Simulation summary

crystal; space group; method; V spin moment magnitude (with SOC) [μ_B]; total spin magnetic moment with spin-orbit coupling [μB per formula unit]
TaVP₃O₁₂; R3c; r2SCAN+U; 0.82; 1.00